Computed values

When Nb4Pt (C2/m) is calculated with r2SCAN, the unit cell volume is 172.0 Å³ and the number of atoms in the cell is 10. We ran PBEsol+SOC on trigonal N2SeTh2 (P-3m1) and found that its unit cell volume (Z = 1) is 98.41 Å³.